Computed values

hexagonal DyPd₂Ga in #194 was studied in PBE (remark: 4f moments left out), where its magnetic moment equals 0.00 μB/formula unit.
Sc7NI12 in R-3 was studied in r²SCAN+rVV10, where its magnetic moment equals 0.00 μB per formula unit.